First-principles data

At the optPBE-vdW level, Sr₂Mg₂HfScAu₄ (#21) shows a density of states N(E) averaged over approximately EF ± 0.2 eV of 0.974 states/eV per atom.